* ordered MgSe0.5Te0.5 (I-42d): LDA conventional cell volume (16 atoms) 456.4 Å³
* ordered Hf0.75Zr0.25O2 (P-42m): r²SCAN conventional cell volume (12 atoms) 132.3 Å³, volume per atom 11.02 Å³